First-principles data

Compound & Symmetry & Functional & Result \\
\hline
BeGeN2 & I-42d, #122 & GGA-PBEsol & ε_s 9 \\
cubic Laves phase LaAl2 & Fd-3m & r²SCAN & intraband plasma frequency 3.84 eV; rms electron group velocity at E_F 4.54 ×10⁵ m/s; ρ_0λ product 16.0 ×10⁻¹⁶ Ω m² \\
AuLa2Pt4Si3 & P-4m2, #115 & r²SCAN & L* value 73; a* value 4; CIELAB b* (+ yellow, − blue) -2; CIELAB chroma 5 \\
InLa2Pt4Sb3 & P-4m2, #115 & r²SCAN & La 5d partial density of states at the Fermi level per eV per La atom 0.48; La 4f partial density of states at the Fermi level per eV per La atom 0.10; Pt 5d partial density of states at the Fermi level per eV per Pt atom 0.21; In 5s partial density of states at the Fermi level per eV per In atom 0.091; In 5p partial density of states at the Fermi level per eV per In atom 0.28; Sb 5s partial density of states at the Fermi level per eV per Sb atom 0.038 \\